When amorphous Al43Zr29Hf28 oxide is calculated with r2SCAN+rVV10 (remark: a learned potential made the glass), the ρ is 5.855 g/cc, the Young's modulus E is 148.579 GPa, the mean coordination of the cations is 5.638, the average bond length is 2.009 Å and the energy of formation ΔE_f is -3.493 eV/atom.
When BiN2F5 in Immm, orthorhombic is calculated with r2SCAN+rVV10, the C44 is 0.3 GPa, the C55 is 9.6 GPa and the C66 is 7.4 GPa.
When Mg2InVN4 in Pmn21, orthorhombic is calculated with HSE06, the calculated direct band gap is 3.60 eV and the calculated SOC-corrected band gap is 3.53 eV.
We ran HSE06 on C15H12N2O in P-1 and found that its calculated E_g is 3.49 eV.
We ran r2SCAN + SOC on holes in Ba2V2O7 in C2/m and found that its thermopower at 600 K for a doping level of 1e+18 cm⁻³ is 787 μV/K, its thermopower at 600 K for a doping level of 1e+19 cm⁻³ is 588 μV/K, its thermopower at 600 K for a doping level of 1e+20 cm⁻³ is 391 μV/K and its thermopower at 600 K for a doping level of 1e+21 cm⁻³ is 198 μV/K.
When C26H8I2F14N2O4 in P-1, triclinic is calculated with HSE06+D3(BJ), the calculated direct gap E_g,dir is 2.456 eV, the VRH shear modulus G is 3.34 GPa, the polycrystalline Young's modulus (Hill) is 8.87 GPa and the polycrystalline Poisson's ratio ν (Hill average) is 0.327.
When ScAsO3 in C2/c, monoclinic (T/K = 300) is calculated with r2SCAN, the phonon frequency at 50% of cumulative κ_lat (grain size 100 nm) is 76 cm⁻¹ and the phonon frequency at 90% of cumulative κ_lat (grain size 100 nm) is 232 cm⁻¹.
We ran LDA (VWN) on Cr3Au in Pm-3n (on the lattice of V3Au) and found that its density of states within about 0.2 eV of the Fermi energy is 1.347 states/eV per atom and its largest atomic spin magnetic moment is 0.000 μ_B.
We ran r2SCAN, from the Fermi surface on Zr3InN in Cmcm and found that its average plasma frequency is 3.55 eV.
When Sr2HFCl2 in P-4m2, tetragonal is calculated with PBEsol, the electron effective mass is 0.51 m_0.
We ran r2SCAN+rVV10 on Ba4AgSe3 in Pmmm and found that its ⟨q_Bader⟩(Ag) is -1.09 e, its ⟨q_Bader⟩(Ba) is 1.37 e and its ⟨q_Bader⟩(Se) is -1.46 e.
When Ru-99 Mossbauer data on FeRuSi2 in P4/mmm, tetragonal is calculated with r2SCAN, the isomeric shift of ruthenium referred to Ru metal is -0.40 mm/s, the eQV_zz(Ru) is -0.21 mm/s, the electric field gradient V_zz at Ru is -2.67 ×10²¹ V/m² and the quadrupole asymmetry parameter for ruthenium is 0.65.
When Fe2GaSi in P4/mmm is calculated with PBEsol+SOC, the density of states within about 0.2 eV of the Fermi energy is 0.911 states/eV per atom and the maximum absolute local orbital moment is 0.004 μ_B.
When LaPdAs in P63/mmc, hexagonal is calculated with r2SCAN, the number of electrons in occupied 4s states per As atom is 1.5, the occupied As 4s band center relative to the Fermi level is -11.55 eV, the number of electrons in occupied 4p states per As atom is 3.8 and the occupied As 4p band center relative to the Fermi level is -3.42 eV.
When largely disordered CdMg/zirconia, with 7 interfacial O atoms per nm² is calculated with r2SCAN (remark: a learned potential made the glass), the work function of the separated electrode is 4.400 eV.
When Sc2TaWC4 in P2/m, monoclinic is calculated with r2SCAN, the C46 is 20.8 GPa.